KSnAs (space group P63mc) by r2SCAN+rVV10 → hole mass in the heaviest direction 1.77 mₑ, holes' distance to the next band at their edge 0.82 eV, electrons' least distance to the next band, among the states near their edge 0.57 eV, holes' least distance to the next band, among the states near their edge 0.68 eV, greatest mass of either carrier in any direction 1.77 mₑ
NaHg2 (space group P6/mmm) by GGA-PBEsol → elastic constant C13 17.18 GPa, elastic constant C33 45.51 GPa, elastic constant C44 9.44 GPa, Poisson's ratio (Hill average) 0.324, longitudinal speed of sound in a polycrystal 2.260 km/s, transverse speed of sound in a polycrystal 1.154 km/s
GaAlBP3 (space group C2221), +3% shear strain between [010] and [001] by PBE0@PBE → calculated smallest direct gap 2.687 eV
titanium mononitride, pressure: 3 GPa by GGA-PBEsol → resistivity at 300 K 13.5 μΩ cm [observed: TiN (Fm-3m) at ambient pressure: resistivity 25 μΩ cm (bulk)]
KNa2CuO2 (space group I4mm), at 4 GPa by r2SCAN meta-GGA → change in volume -10.07 %
TaTi2C2N (space group P-3m1) by PET-OMat-S (machine-learned potential) → lowest optical phonon at the zone centre (negative if imaginary) 137.1 cm⁻¹
ordered K0.5Na0.5MnO2 (space group Pmmn) by r2SCAN+U+rVV10 → largest atomic moment 3.31 μB, magnetisation 0.00 T, lead of parallel spins over the best other order -67 meV per magnetic atom
B2 HfRu by GGA-PBE → density of states within about 0.2 eV of the Fermi level 0.235 states/eV per atom, mean Fermi velocity 6.814 10⁵ m/s